{"compound": "Zr2HfB6", "space_group": "R-3m", "method": "DFT-PBEsol", "energy of formation [eV per atom]": -1.09}
{"compound": "Al6FeCe2", "space_group": "Fm-3m", "method": "DFT-r2SCAN", "energy of formation [eV per atom]": -0.41}
{"compound": "TlCu2NbS4", "space_group": "Ama2", "method": "r2SCAN+rVV10", "energy of formation [eV per atom]": -0.73}
{"compound": "MgGa2Ge2O8", "space_group": "Cmce", "method": "DFT-r2SCAN", "energy of formation [eV per atom]": -2.09}
{"compound": "TiTaC2", "space_group": "P-6m2", "method": "DFT-PBEsol", "energy of formation [eV per atom]": -0.61}
{"compound": "NKN", "space_group": "R3m", "method": "DFT-r2SCAN", "energy of formation [eV per atom]": -2.75}
{"compound": "CaGe2Cl4", "space_group": "P-3m1", "method": "r2SCAN+rVV10", "energy of formation [eV per atom]": -1.57}
{"compound": "Au2Pb3O5F2", "space_group": "I4/mmm", "method": "SevenNet-l3i5 (machine-learned potential)", "remark": "doubtful: it relaxed to a cell whose proportions differ from the given one's by over 8%", "energy of formation [eV per atom]": -0.78}
{"compound": "Y2TcH6", "space_group": "Fm-3m", "method": "DFT-PBEsol", "energy of formation [eV per atom]": -0.62}
{"compound": "Sr4Na", "space_group": "P63/mmc", "method": "DFT-r2SCAN", "energy of formation [eV per atom]": 0.04}
{"compound": "wurtz-stannite GaCd2AgSe4", "space_group": "Pmn21", "method": "r2SCAN+rVV10", "energy of formation [eV per atom]": -0.62}
{"compound": "PbPt3KS2", "space_group": "R-3m", "method": "r2SCAN+rVV10", "energy of formation [eV per atom]": -0.48}
{"compound": "phe-beryllium phosphorus nitride", "method": "DFT-r2SCAN", "energy of formation [eV per atom]": -0.85}
{"compound": "MoLiF4", "space_group": "Cmmm", "method": "r2SCAN+U", "energy of formation [eV per atom]": -2.90}
{"compound": "VHf2N3", "space_group": "P-3m1", "method": "DFT-PBE", "remark": "doubtful: it includes the strain energy of another functional's geometry", "energy of formation [eV per atom]": -1.57}
{"compound": "LaGd2Au2", "space_group": "Pbam", "method": "DFT-r2SCAN", "energy of formation [eV per atom]": -0.68}
{"compound": "CaCuSn", "space_group": "Imm2", "method": "DFT-r2SCAN", "energy of formation [eV per atom]": -0.50}
{"compound": "La6CNI3", "space_group": "C2", "method": "r2SCAN+rVV10", "energy of formation [eV per atom]": -1.10}
{"compound": "ordered Mg0.25Cd0.75Te", "space_group": "Cm", "method": "DFT-PBE", "energy of formation [eV per atom]": -0.56}
{"compound": "Al2Pm2CaO7", "space_group": "I4/mmm", "method": "DFT-r2SCAN", "energy of formation [eV per atom]": -3.53}
{"compound": "rock-salt AgCl", "space_group": "Fm-3m", "method": "DFT-r2SCAN", "energy of formation [eV per atom]": -0.64, "observed": "formation enthalpy = -127.1 kJ/mol (chlorargyrite, 298.15 K)"}
{"compound": "SrMgSi", "space_group": "P-6m2", "method": "PET-MAD-S 1.6 (machine-learned potential)", "energy of formation [eV per atom]": -0.34}
{"compound": "AlBiTeO6", "space_group": "P312", "method": "DFT-r2SCAN", "energy of formation [eV per atom]": -1.83}
{"compound": "SrTeI", "space_group": "P4/nmm", "method": "DFT-r2SCAN", "energy of formation [eV per atom]": -1.60}